Calculations on La4AuZn3 in P4/mmm, no. 123 with r2SCAN yield an ε_2^inter(0.5 eV) of 63, an ε_2^inter(0.75 eV) of 38, an ε_2^inter(1 eV) of 33, an ε_2^inter(1.25 eV) of 30, an ε_2^inter(1.5 eV) of 25 and an ε_2^inter(2 eV) of 19.

Calculations on Ba4In2Te2Se5 in P4/mbm, no. 127 with evGW0 yield a theoretical band gap E_g of 3.29 eV.